Simulation summary

| Compound | Symmetry | Theory | Energy above hull (E$_{hull}$) [meV/atom] | Crystallographic density D$_{x}$ [g/cm^3] |
|---|---|---|---|---|
| V$_{2}$Ni$_{2}$EuO$_{8}$ | R$\bar{3}$ | r2SCAN+U | 56 | 5.44 |